Calculations on ordered Mg$_{0.5}$Cd$_{0.5}$Se (P$\bar{4}$m2) with r2SCAN meta-GGA yield a valence band edge slope dE_v/dT at 300 K with fixed lattice parameters of 0.33 meV/K, a zero-point shift ΔE$_{VBM}$ without lattice expansion of 56 meV and a valence band edge shift at 300 K (fixed lattice) of 127 meV.